Simulation summary

formula, symmetry, system, theory, result
orthorhombic Ca₃GaAs₃, "Pnma, no. 62", -, HSE06, net magnetic moment μ 0.0 Bohr magnetons per atom
gamma-TiAl, P4/mmm, "Pb substituting for Ti, 1 in 16", PBEsol, electronic DOS in a window of about ±0.4 eV centered on the Fermi energy 0.828 states/eV per atom